Crystal  Space group  System  Theory  Remark  Result
UO2Cl2  #62  chlorine self-interstitial (Cl_{i})  DD-RSH-CAM  further charges may be stable  (3+/+) transition level above the valence band 0.95 eV; (3+/+) transition level below the conduction band 4.44 eV; (+/0) donor level above the valence band 2.76 eV; donor ionization energy (+/0) 2.63 eV; acceptor ionization energy (0/−) 3.04 eV; (0/−) acceptor level below the conduction band 2.34 eV
a-O0.6364Zr0.1818Al0.1818  -  boron interstitial (B_{i}), site-averaged  HSE06  this method failed its lab check; a learned potential made the glass; the carrier often lies away from the defect  (3+/2+) triple donor level above the valence band 4.01 eV; (3+/2+) triple donor level below the conduction band 1.27 eV